DFT results

MnVO4 (I-4m2); r2SCAN+U; net spin moment: 0.67 Bohr magnetons per atom